compound; space group; system; method; highest power factor normalised by the relaxation time at room temperature [×10¹⁰ W/(m K² s)]; highest power factor normalised by the relaxation time at 600 K [×10¹⁰ W/(m K² s)]; highest power factor normalised by the relaxation time at 900 K [×10¹⁰ W/(m K² s)]
HgC4N2H4Cl2; C2/m; electron transport; r2SCAN+SOC; 5.1; 9.9; 11